{"formula": "cubic BAs", "sg": "F-43m", "case": "interstitial As", "xc": "r²SCAN with HSE06 band edges", "no. of unpaired e⁻ (charge +1)": 0.00, "no. of unpaired e⁻ (charge 0)": 1, "no. of unpaired e⁻ (charge -1)": 0.00}